First-principles data

* Ca2V3O8 (C2/m): SevenNet-l3i5 (machine-learned potential) cell volume (26 atoms) 326.2 Å³